Calculated properties

Calculations on NbCrN (P4/nmm) (-0.8% biaxial strain in the (100) plane) with DFT-r2SCAN yield a c-axis lattice parameter of 7.300 Å, a mass density of 8.020 g cm⁻³, an average nearest-neighbor distance of 2.071 Å, a shortest N–neighbor distance in the first coordination shell of 2.034 Å, a distance from nitrogen to the furthest atom in its first coordination sphere of 2.301 Å and a relative change in the (100) interplanar spacing of 0.562 %. In the lab, unstrained NbCrN (Z-phase, P4/nmm) shows a = 3.037, c = 7.391 Å. With DFT-HSE06, we obtain for CsKPdGe2 (P-6m2) (-1% equibiaxial strain in (10-10)) a c-axis lattice parameter of 6.865 Å, a mass density of 3.277 g cm⁻³, an average nearest-neighbor distance of 2.759 Å, a shortest Cs–neighbor distance in the first coordination shell of 3.465 Å, a distance from cesium to the furthest atom in its first coordination sphere of 3.480 Å and a relative change in the (10-10) interplanar spacing of 0.674 %.